DFT results

tetragonal CdSn2Se3 in I4/mmm, no. 139 by MACE-MPA-0 (machine-learned potential) -> stiffness matrix element C44 11.37 GPa, ν_VRH 0.316, speed of sound (longitudinal, polycrystalline) 3.376 km s⁻¹, transverse sound velocity v_t of the polycrystalline aggregate 1.751 km s⁻¹, θ_D from the mean sound velocity 196.0 K
monoclinic CsK2Mn(PO4)2 in C2/m, no. 12 by r2SCAN+U shifted to the HSE06 gap -> threshold energy for direct absorption of 1 per micrometer 3.51 eV, calculated absorption onset relative to the band gap 0.04 eV, threshold energy for direct absorption of 10 per micrometer 3.59 eV, direct-transition absorption coefficient α(589 nm) 0.00 per μm, maximum theoretical PV efficiency for a 0.5-micrometer-thick absorber (direct absorption only) 1.2 %
tetragonal Cr3MnNi12 in P4/mmm, no. 123 by DFT-r2SCAN -> atomic volume 11.0 Å^3/atom
SrNb2O6 in P21/c, interstitial O by r2SCAN with HSE06 band edges -> unpaired electron number in the q = +3 state 1, unpaired electron number in the q = +2 state 0.00, unpaired electron number in the q = 0 state 0.00, unpaired electron number in the q = -2 state 0.00
orthorhombic KLi2F3 in Immm, no. 71 by mBEEF -> E_form -3.11 eV atom⁻¹
Cs2Na2NpS4 in C2/m by r2SCAN+rVV10 -> hole effective mass along the b axis 2.0 m_e, hole mass 2° off the c-axis 16 m_e, effective mass of holes at 2° to the bc-plane normal 27 m_e
orthorhombic BaNd2NiO5 in Immm, no. 71 by r2SCAN+U -> largest sphere-integrated spin magnetic moment (4f moments omitted) 1.62 μB
half-Heusler TaFeSb in F-43m, +1.6% biaxial strain in the (111) plane by DFT-PBEsol -> ΔE vs. the undeformed cell 8.103 meV atom⁻¹, average in-plane stress (tensile positive) 4.767 GPa